{"compound": "Nb₂VS₄", "space_group": "Pbcn", "method": "r2SCAN+rVV10", "density ρ [g/cm^3]": 5.09, "energy relative to competing phases [meV per atom]": -5, "cohesive energy E_c [eV atom⁻¹]": 5.79}